Simulation summary

| compound | symmetry | method | result |
|---|---|---|---|
| Nb2SB MAX phase | - | DFT (PBEsol) | cell volume (Z = 2) 110.3 Å³; volume per atom 13.78 Å³ |
| LuOI (lutetium oxyiodide) | Pnma, No. 62 | r2SCAN+rVV10 | cell volume 269.5 Å³; number of formula units Z 4 |
| PtTa2P3F3 | Cm, No. 8 | DFT-LDA | cell volume 269.2 Å³; number of formula units Z 2 |
| HfWC2 | R-3m, No. 166 | PET-MAD-S 1.6 (machine-learned potential) | cell volume (hexagonal axes) 134.7 Å³; number of formula units Z 3 |
| CaCoCrWSe6 | P1, No. 1 | DFT (r2SCAN) | cell volume 1780 Å³; number of atoms in the cell 80; volume per atom 22.25 Å³ |
| KSnSb | P63mc | r2SCAN+rVV10 | cell volume 215.6 Å³; number of atoms in the cell 6 |
| SnPbSi | P-3m1, No. 164 | HSEsol+SOC | cell volume (Z = 2) 182.6 Å³ |
| Zn3InScO6 | R3m, No. 160 | MACE-MPA-0 (machine-learned potential) | cell volume (hexagonal axes) 426.3 Å³; number of atoms in the cell 33 |
| Sc2Zr2CoNiZn2 | I4mm, No. 107 | hybrid DFT (HSE06) | cell volume (Z = 2) 274.8 Å³ |
| Pd2P4SO11 | P2, No. 3 | DFT (r2SCAN) | cell volume (18 atoms) 262.3 Å³ |
| hexagonal cobalt(II) oxide | - | hybrid DFT (HSE06) | cell volume 47.68 Å³; number of formula units Z 2; volume per atom 11.92 Å³ |
| MgZnO2 | P3m1, No. 156 | PET-OMAD-S (machine-learned potential) | cell volume 47.43 Å³; number of formula units Z 1 |
| SmRh2 | Fd-3m | vdW-DF3-opt2 | cell volume (Z = 8) 429.4 Å³; volume per atom 17.89 Å³ |
| CuNiCrS4 | I222, No. 23 | rVV10 | cell volume (14 atoms) 271.4 Å³ |
| A15 Mo3Ir | - | DFT (r2SCAN) | cell volume 122.6 Å³; number of atoms in the cell 8 |
| Mg8Pt2Ag | C2/m, No. 12 | DFT (r2SCAN) | cell volume 446.4 Å³; number of formula units Z 2 |
| AuCl (gold(I) chloride) | I4/mmm, No. 139 | rev-vdW-DF2 | cell volume (8 atoms) 171.4 Å³ |
| SrCd2Sb2 | P-3m1, No. 164 | DFT (r2SCAN) | cell volume (5 atoms) 154.5 Å³ |
| Y2ZrInN | P4/mmm, No. 123 | r2SCAN+rVV10 | cell volume 103.3 Å³; number of atoms in the cell 5 |
| Co5Al2Te3 | P-3m1, No. 164 | r2SCAN+rVV10 | cell volume 417.8 Å³; number of formula units Z 2 |
| V3IrPd2 | Pmma | DFT (PBE) | cell volume 169.6 Å³; number of formula units Z 2; volume per atom 14.13 Å³ |
| LiV4O4F | I4/m, No. 87 | r2SCAN+U | cell volume 199.8 Å³; number of formula units Z 2 |
| BaScIrO6 | P312, No. 149 | BEEF-vdW | cell volume 146.0 Å³; number of atoms in the cell 9 |
| MgPbSn4Se3S3 | P2/m | DFT (PBEsol) | cell volume (Z = 1) 295.0 Å³; volume per atom 24.58 Å³ |
| K2MnAuF8 | C2/m, No. 12 | r2SCAN+U+rVV10 | cell volume 363.1 Å³; number of formula units Z 2 |
| TaSnSe2 | P-6m2, No. 187 | hybrid DFT (HSE06) | cell volume 93.35 Å³; number of formula units Z 1 |
| ZrTaCo2Ni2 | Imm2 | EAM (force field) | cell volume 158.9 Å³; number of formula units Z 2 |
| chalcopyrite cadmium silicon arsenide | - | DFT (r2SCAN) | cell volume (Z = 4) 382.6 Å³; volume per atom 23.91 Å³ |
| MoSi | P4/nmm, No. 129 | DFT (PBEsol) | cell volume (4 atoms) 55.20 Å³; volume per atom 13.80 Å³ |
| Ta8PdPt | P-1, No. 2 | hybrid DFT (HSE06) | cell volume 174.1 Å³; number of formula units Z 1; volume per atom 17.41 Å³ |
| RuPb2TaO6 | Fm-3m, No. 225 | PET-OMat-S (machine-learned potential) | cell volume 524.0 Å³; number of formula units Z 4 |
| Li13Zn11N12 | Pmm2 | DFT (r2SCAN) | cell volume 343.1 Å³; number of atoms in the cell 36 |